Crystal & Symmetry & Theory & Remark & Result \\
\hline
NbMo$_{14}$Al & Cmmm & DFT (r2SCAN) & - & spectral width of the hyperbolic regime 0.00 eV; mean interband ε″ (800–2500 nm) 67 \\
R-3m As(0001) on Fm-3m K2SiF6(111) & - & r2SCAN+rVV10 with HSE06 band edges & this method failed a lab check: a barrier's change between two metals on one substrate & φ$_{Bn}$ 4.64 eV; φ$_{Bp}$ 5.57 eV \\
Mn3O2(BO3) & Pbam & r2SCAN+U & - & K/μ 3.07; longitudinal wave velocity 7.14 km s⁻¹; v$_{t}$ 3.40 km s⁻¹; average sound velocity 3.83 km s⁻¹; θ$_{D}$ 523 K; amorphous limit of the lattice thermal conductivity 1.6 W/mK \\
Ag$_{2}$InBSe$_{4}$ & I-4 & r2SCAN+rVV10 & - & V/N 23.1 Å³/atom \\